Simulation summary

| crystal | space group | theory | result |
|---|---|---|---|
| hexagonal Mg2Ir12P7 | P-6 | r2SCAN | NN Ir–P separation 2.23 Å; NN Mg–Ir separation 2.95 Å; NN Mg–P separation 2.95 Å |
| RbFeTaSe3 | P21/m | r2SCAN | NN Fe–Se separation 2.42 Å; NN Ta–Se separation 2.56 Å; NN Rb–Se separation 3.36 Å |
| YbCr2Al20 | Fd-3m | r2SCAN | NN Cr–Al separation 2.54 Å; nearest-neighbour Al–Al distance 2.69 Å; NN Yb–Al separation 3.10 Å |
| orthorhombic SrCaPtGa | Amm2 | r2SCAN | NN Pt–Ga separation 2.50 Å; NN Ca–Pt separation 3.05 Å; NN Sr–Ga separation 3.20 Å |
| orthorhombic LiPdRhO4 | Imma | r2SCAN | NN Li–O separation 2.00 Å; NN Pd–O separation 2.01 Å; NN Rh–O separation 2.04 Å |
| tetragonal HfZr3Pt2 | P4mm | r2SCAN | NN Hf–Pt separation 2.86 Å; NN Zr–Pt separation 2.88 Å |
| orthorhombic CuMg14NiO16 | Pmmm | r²SCAN+U | NN Ni–O separation 2.04 Å; NN Cu–O separation 2.05 Å; NN Mg–O separation 2.06 Å |
| Ba3U2P2O5 | I4/mmm | r2SCAN | NN U–O separation 2.16 Å; NN U–P separation 2.62 Å; NN Ba–O separation 2.97 Å; NN Ba–P separation 3.15 Å |
| Np2AuSb4 | P-4m2 | r²SCAN+rVV10 | NN Au–Sb separation 2.72 Å; nearest-neighbour Sb–Sb distance 3.11 Å; NN Np–Sb separation 3.20 Å |
| triclinic Co3Cr3Sb2O16 | P1 | r²SCAN+U | NN Cr–O separation 1.81 Å; NN Co–O separation 1.83 Å; NN Sb–O separation 1.93 Å |
| rhombohedral Ag6Ga2Al3 | R-3m | r2SCAN | NN Ag–Al separation 2.77 Å; NN Ag–Ga separation 2.81 Å |
| orthorhombic SnGeO4 | Cmmm | r2SCAN | NN Ge–O separation 1.87 Å; NN Sn–O separation 2.03 Å |
| C12H16Cl2O2 | P21/c | r²SCAN+rVV10 | NN C–H separation 1.08 Å; NN C–O separation 1.36 Å; NN C–Cl separation 1.82 Å |